Ba3Sc2Sb4 [C2/m]
functional: r²SCAN+rVV10
conventional cell volume (Z = 2): 669.6 Å³

rutile MgF2 [P42/mnm]
functional: CHGNet 0.3.0 (machine-learned potential)
conventional cell volume: 67.82 Å³
number of formula units Z: 2

Cd3BeS4 [#121]
functional: r²SCAN+rVV10
unit cell volume: 348.3 Å³
number of formula units Z: 2
volume per atom: 21.77 Å³

Sc6Pt5Ag [#71]
functional: r2SCAN
volume of the unit cell: 432.0 Å³
number of atoms in the cell: 24

monoclinic lanthanum orthotantalate
functional: r2SCAN
unit cell volume: 341.8 Å³
number of atoms in the cell: 24

Fe2Au5Si [#55]
functional: HSE06
remark: not the ground state
conventional cell volume: 262.5 Å³
number of formula units Z: 2
volume per atom: 16.40 Å³

dimanganese boride (Mn2B) [#140]
functional: LDA
cell volume (Z = 4): 99.79 Å³

KLaHf2O6 [#121]
functional: MACE-MPA-0 (machine-learned potential)
unit cell volume (20 atoms): 276.3 Å³
volume per atom: 13.82 Å³

CsCoNO4 [#33]
functional: PBE+U
cell volume: 414.4 Å³
number of atoms in the cell: 28

Au2HgSiTe4 [I-42m]
functional: PET-OMAD-S (machine-learned potential)
cell volume V (16 atoms): 487.3 Å³

MnTi2Se4 [#12]
functional: r2SCAN
cell volume V (Z = 2): 287.3 Å³
volume per atom: 20.52 Å³

WMoSi4 [#67]
functional: PBEsol
unit cell volume: 320.8 Å³
number of formula units Z: 4

LuCd4O(BO3)3 [#8]
functional: PBEsol
unit cell volume (36 atoms): 419.4 Å³
volume per atom: 11.65 Å³

Y4C2SbAs [#187]
functional: PBEsol
volume of the conventional unit cell (Z = 1): 164.5 Å³

TlAuTe2 [#127]
functional: r²SCAN+rVV10
volume of the unit cell: 252.3 Å³
number of formula units Z: 2
volume per atom: 31.54 Å³

Li4SrSb2 [#166]
functional: r²SCAN+rVV10
conventional cell volume (hexagonal axes, 21 atoms): 482.6 Å³

beta-RbCuC2
functional: HISS+SOC
unit-cell volume: 100.9 Å³
number of formula units Z: 1
volume per atom: 25.23 Å³

Ti2MnFePd2Al2 [#115]
functional: MACE-MPA-0 (machine-learned potential)
unit cell volume (8 atoms): 110.7 Å³

SiTe3 [#33]
functional: r2SCAN
conventional cell volume: 599.8 Å³
number of atoms in the cell: 16

Sr2RhIrSn4 [Amm2]
functional: r2SCAN
volume of the conventional unit cell: 390.7 Å³
number of atoms in the cell: 16

PbPtO3 [Cmcm]
functional: r2SCAN
unit cell volume (20 atoms): 262.0 Å³

NaCdC12 [#191]
functional: GFN1-xTB (tight binding)
volume of the conventional unit cell: 175.0 Å³
number of formula units Z: 1

In3GaNAs3 [#1]
functional: PBEsol
volume of the conventional unit cell (Z = 1): 185.7 Å³

Zr3RuIr2Sn3 [#119]
functional: r2SCAN
unit cell volume (Z = 2): 385.4 Å³